orthorhombic RbNaPdSb2 in Cmcm, orthorhombic / r2SCAN+rVV10 / interband ε2 (3 eV): 6.4 / interband ε2 (5 eV): 3.8
trigonal actinium oxide in P-3m1, trigonal / DFT-r2SCAN / elastic constant (C11): 190 GPa / elastic constant (C12): 113 GPa / elastic constant (C13): 73.7 GPa / elastic constant (C33): 118 GPa / elastic constant (C44): 56.5 GPa / elastic constant (C14): 25.0 GPa
K3TiF6 in P-1 / r2SCAN+U / elastic constant (C11): 47.1 GPa / elastic constant (C12): 30.2 GPa / elastic constant (C13): 35.4 GPa / elastic constant (C22): 49.3 GPa / elastic constant (C23): 36.9 GPa / elastic constant (C33): 55.5 GPa
orthorhombic AgBiSCl2 in Cmcm, orthorhombic, strontium-on-silver substitution / DFT-HSE06 / transition level above valence band (+1/0): 1.96 eV / transition level below conduction band (+1/0): 0.00 eV
cubic La2MgPb in Fm-3m, cubic / revTPSS (remark: doubtful: it includes the strain energy of another functional's geometry) / formation energy: -0.39 eV per atom
La3Ta2N5Se2 in I4/mmm, electrons / HSE06+SOC / Seebeck coefficient at 300 K (doping 1e+18 per cm³): -392 μV/K / Seebeck coefficient at 300 K (doping 1e+19 per cm³): -195 μV/K / Seebeck coefficient at 300 K (doping 1e+20 per cm³): -34 μV/K
orthorhombic PNO in I2_12_12_1, orthorhombic / DFT-PBEsol / lowest optical phonon at the zone centre (negative if imaginary): 214.9 cm⁻¹ / mean lattice thermal conductivity at 300 K: 47.23 W/(m K) / mean lattice thermal conductivity at 300 K with a single isotope of each element: 47.28 W/(m K)
SeS2 in P1 / r2SCAN and r2SCAN+rVV10 (remark: signs depend on the cell's orientation) / Pockels coefficient (r11): 0.97 pm/V / Pockels coefficient (r12): 0.96 pm/V / Pockels coefficient (r61): 0.93 pm/V / Pockels coefficient (r32): -0.77 pm/V / Pockels coefficient (r43): -0.63 pm/V / Pockels coefficient (r53): -0.63 pm/V